Sr2OCN2 (R-3m), lithium at the strontium position, at the allowed chemical potentials that minimize its formation energy by r2SCAN with HSE06 band edges (remark: further charges may be stable) => defect formation energy E^f for a mid-gap Fermi level 1.06 eV
Hf6FeGe2 (P-62m) by r²SCAN => (ρλ)_max (worst transport axis) 30.4 ×10⁻¹⁶ Ω m², spin polarization of the current 24 %